Calculations on tetragonal MnPt9Sb2 (P4/mmm, No. 123) with r2SCAN meta-GGA yield a plasma frequency of 2.26 eV, a rms Fermi velocity of 2.93 ×10⁵ m/s, a resistivity times mean free path of 31.2 ×10⁻¹⁶ Ω m², a lowest plasma frequency of 1.84 eV, a highest plasma frequency of 2.44 eV and a resistivity times mean free path along best axis of 27.1 ×10⁻¹⁶ Ω m².
Calculations on orthorhombic Sr3Au3Al2 (Cmcm, No. 63) with r2SCAN meta-GGA yield a plasma frequency of 2.51 eV, a rms Fermi velocity of 3.73 ×10⁵ m/s, a resistivity times mean free path of 31.7 ×10⁻¹⁶ Ω m², a lowest plasma frequency of 1.66 eV, a highest plasma frequency of 3.11 eV and a resistivity times mean free path along best axis of 21.5 ×10⁻¹⁶ Ω m².
Calculations on monoclinic La6Sb3Te2Se (C2/m, No. 12) with r2SCAN+rVV10 yield a plasma frequency of 3.43 eV, a rms Fermi velocity of 5.97 ×10⁵ m/s, a resistivity times mean free path of 26.1 ×10⁻¹⁶ Ω m², a lowest plasma frequency of 3.22 eV, a highest plasma frequency of 3.75 eV and a resistivity times mean free path along best axis of 22.9 ×10⁻¹⁶ Ω m².
Calculations on monoclinic Rb3LiU2Se6 (C2/m, No. 12) with r2SCAN+rVV10 yield a plasma frequency of 0.38 eV, a rms Fermi velocity of 1.06 ×10⁵ m/s, a resistivity times mean free path of 393 ×10⁻¹⁶ Ω m², a lowest plasma frequency of 0.05 eV, a highest plasma frequency of 0.54 eV and a resistivity times mean free path along best axis of 197 ×10⁻¹⁶ Ω m².
Calculations on AgMn2Se4 (P2/m) with r2SCAN meta-GGA yield a plasma frequency of 2.61 eV, a rms Fermi velocity of 4.31 ×10⁵ m/s, a resistivity times mean free path of 33.1 ×10⁻¹⁶ Ω m², a lowest plasma frequency of 2.35 eV, a highest plasma frequency of 2.84 eV and a resistivity times mean free path along best axis of 29.4 ×10⁻¹⁶ Ω m².
Calculations on orthorhombic Sc5Ga (Cmmm, No. 65) with r2SCAN meta-GGA yield a plasma frequency of 1.41 eV, a rms Fermi velocity of 1.83 ×10⁵ m/s, a resistivity times mean free path of 49.8 ×10⁻¹⁶ Ω m², a lowest plasma frequency of 1.20 eV, a highest plasma frequency of 1.52 eV and a resistivity times mean free path along best axis of 43.4 ×10⁻¹⁶ Ω m².
With r2SCAN meta-GGA, we obtain for tetragonal ZrMnGe (P4/nmm, No. 129) a plasma frequency of 3.57 eV, a rms Fermi velocity of 4.46 ×10⁵ m/s, a resistivity times mean free path of 18.6 ×10⁻¹⁶ Ω m², a lowest plasma frequency of 2.92 eV, a highest plasma frequency of 3.85 eV and a resistivity times mean free path along best axis of 16.1 ×10⁻¹⁶ Ω m².
With r2SCAN meta-GGA, we obtain for Ti4Zn2In3 (C2/m) a plasma frequency of 2.01 eV, a rms Fermi velocity of 2.73 ×10⁵ m/s, a resistivity times mean free path of 35.8 ×10⁻¹⁶ Ω m², a lowest plasma frequency of 1.38 eV, a highest plasma frequency of 2.44 eV and a resistivity times mean free path along best axis of 25.2 ×10⁻¹⁶ Ω m².
With r2SCAN meta-GGA, we obtain for tetragonal Ti2Fe2Co2InGa (P-4m2, No. 115) a plasma frequency of 2.14 eV, a rms Fermi velocity of 2.43 ×10⁵ m/s, a resistivity times mean free path of 29.8 ×10⁻¹⁶ Ω m², a lowest plasma frequency of 1.58 eV, a highest plasma frequency of 2.37 eV and a resistivity times mean free path along best axis of 25.2 ×10⁻¹⁶ Ω m².
Calculations on cubic MgTiRhPd (F-43m, No. 216) with r2SCAN meta-GGA yield a plasma frequency of 4.75 eV, a rms Fermi velocity of 4.27 ×10⁵ m/s and a resistivity times mean free path of 9.63 ×10⁻¹⁶ Ω m².
With r2SCAN meta-GGA, we obtain for SrCuAgGe2 (I-4m2) a plasma frequency of 5.60 eV, a rms Fermi velocity of 8.99 ×10⁵ m/s, a resistivity times mean free path of 14.2 ×10⁻¹⁶ Ω m², a lowest plasma frequency of 5.08 eV, a highest plasma frequency of 6.52 eV and a resistivity times mean free path along best axis of 11.0 ×10⁻¹⁶ Ω m².
Calculations on rhombohedral AgCu7F12 (R-3, No. 148) with r2SCAN+U yield a plasma frequency of 0.66 eV, a rms Fermi velocity of 0.56 ×10⁵ m/s, a resistivity times mean free path of 69.8 ×10⁻¹⁶ Ω m², a lowest plasma frequency of 0.40 eV, a highest plasma frequency of 0.75 eV and a resistivity times mean free path along best axis of 55.3 ×10⁻¹⁶ Ω m².